formula  space group  functional  remark  result
YPt₃ on a 4H-SiC(0001) substrate  -  r2SCAN with HSE06 band edges  this method failed its lab check  barrier height Φ_Bn 1.63 eV; barrier height Φ_Bp 1.51 eV
Y₂SSe₂  Immm, #71  WC  -  lowest zone-center optical phonon frequency (negative if imaginary) 92.85 cm⁻¹